Calculated properties

Formula & Symmetry & Functional & Result & experimental value \\
\hline
C12H14CuO7P2 & C2/c & r2SCAN+rVV10 & energy above the convex hull 132 meV per atom; cohesive energy per atom 4.93 eV/atom; theoretical density 1.91 g/cc & - \\
MgAlF₅·2H₂O & #74 & r2SCAN meta-GGA & energy above the convex hull 0.0 meV per atom; cohesive energy per atom 4.47 eV/atom; theoretical density 2.54 g/cc & - \\
BaSb₂P & #12 & r2SCAN+rVV10 & energy above the convex hull 100 meV per atom; cohesive energy per atom 3.49 eV/atom; theoretical density 5.35 g/cc; SOC-corrected formation energy -0.647 eV/atom & - \\
La₂ScAlO₆ (lanthanum scandium aluminum oxide) & #14 & r2SCAN meta-GGA & energy above the convex hull 17 meV per atom; cohesive energy per atom 6.96 eV/atom; theoretical density 6.12 g/cc & - \\
CuMn2Fe3(PO4)6 & P1 & r2SCAN+U & energy above the convex hull 86 meV per atom; theoretical density 3.55 g/cc & - \\
CsLaCo2Br8 & R-3 & r2SCAN+U+rVV10 & energy above the convex hull 75 meV per atom; theoretical density 4.29 g/cc & - \\
Sr₂InAlO₅ (strontium indium aluminum oxide) & #36 & r2SCAN meta-GGA & energy above the convex hull 66 meV per atom; cohesive energy per atom 5.41 eV/atom; theoretical density 5.31 g/cc & - \\
BaPdPtO₆ (barium palladium platinum oxide) & #149 & r2SCAN meta-GGA & energy above the convex hull 85 meV per atom; cohesive energy per atom 4.27 eV/atom; theoretical density 6.51 g/cc; SOC-corrected formation energy -1.078 eV/atom & - \\
ordered Sr₁.₅Ca₀.₅Ag & #12 & r2SCAN meta-GGA & energy above the convex hull 16 meV per atom; cohesive energy per atom 2.39 eV/atom; theoretical density 3.70 g/cc & - \\
Na₂B₁₂I₁₂ & #2 & r2SCAN+rVV10 & energy above the convex hull 0.0 meV per atom; cohesive energy per atom 4.07 eV/atom; theoretical density 3.96 g/cc; SOC-corrected formation energy -0.395 eV/atom & - \\
AlLaTeO₆ & #163 & r2SCAN meta-GGA & energy above the convex hull 0.0 meV per atom; cohesive energy per atom 5.57 eV/atom; theoretical density 5.54 g/cc; SOC-corrected formation energy -2.579 eV/atom & - \\
Na2OsF6 & P-31m & r2SCAN meta-GGA & energy above the convex hull 30 meV per atom; cohesive energy per atom 4.16 eV/atom; theoretical density 4.92 g/cc; SOC-corrected formation energy -2.437 eV/atom & - \\
C14H7N4O12Rb & P-1 & r2SCAN+rVV10 & energy above the convex hull 505 meV per atom; cohesive energy per atom 5.06 eV/atom; theoretical density 2.00 g/cc & - \\
ZrBaSi₂O₇ & #5 & r2SCAN meta-GGA & energy above the convex hull 76 meV per atom; cohesive energy per atom 6.63 eV/atom; theoretical density 4.44 g/cc & - \\
Rb₂Hg₂IrO₆ (rubidium mercury iridium oxide) & #2 & r2SCAN meta-GGA & energy above the convex hull 37 meV per atom; cohesive energy per atom 3.33 eV/atom; theoretical density 7.24 g/cc; SOC-corrected formation energy -0.918 eV/atom & - \\
SrSeO₄ & #63 & r2SCAN meta-GGA & energy above the convex hull 15 meV per atom; cohesive energy per atom 4.46 eV/atom; theoretical density 4.03 g/cc & SrSeO4 (P21/c): density 4.25 g/cm³ \\